Calculated properties

When Co3Ag2Cu2 (space group I4mm) is calculated with DFT (LDA) (remark: another spin order may be lower), the net magnetic moment is 4.74 μB per formula unit. We ran r2SCAN+rVV10 on silver zirconium sulfide (AgZr$_7$S$_{14}$) (space group #147) and found that its net magnetic moment is 0.00 μB per formula unit. When V$_2$Hf$_4$CN (space group #164) is calculated with DFT-PBEsol (remark: another spin order may be lower), the net magnetic moment is 1.85 μB per formula unit. We ran r2SCAN+U+rVV10 on Mn$_2$I$_3$Br$_3$ (space group #6) and found that its net magnetic moment is 8.51 μB per formula unit. We ran DFT-r2SCAN on intermetallic Hf$_2$Mo$_3$Zn (space group #166) and found that its net magnetic moment is 0.00 μB per formula unit. When gadolinium indium oxide (Gd$_3$In$_5$O$_{12}$) (space group #230) is calculated with DFT-r2SCAN, the net magnetic moment is 21.0 μB per formula unit. We ran r2SCAN+U on iron titanium oxide (FeTi$_2$O$_5$) (space group #63) and found that its net magnetic moment is 0.00 μB per formula unit. We ran r2SCAN+rVV10 on HgF2·H2O (space group Cm) and found that its net magnetic moment is 0.00 μB per formula unit.